Simulation summary

Compound, Symmetry, Functional, Conventional cell volume [Å³], Number of atoms in the cell, Volume per atom [Å³]
BiO2 (dibismuth tetroxide), #15, r2SCAN meta-GGA, 343.2, 24, 14.30